DFT results

Pt3Cd3In2 (space group Pmm2)
functional: MACE-MPA-0 (machine-learned potential)
unit cell volume: 151.0 Å³
number of formula units Z: 1
volume per atom: 18.88 Å³